When L12 CdPt3 is calculated with SCAN, the conventional cell volume (4 atoms) is 62.52 Å³.